Simulation summary

Crystal & Space group & Functional & Conventional cell volume (Z = 1) [Å³] & Volume per atom [Å³] \\
\hline
NaInClI & P4/mmm & DFT-PBE & 143.2 & 35.79 \\